Within r2SCAN, wurtzite indium monoantimonide (strained +5.4% in shear between [1$\bar{1}$00] and [0001]) is found to have an average nearest-neighbor distance ⟨d$_{NN}$⟩ of 2.826 angstrom, a shortest In–X distance (X in the first shell) of 2.824 angstrom and a maximum distance from In to its first-shell neighbors of 2.853 angstrom.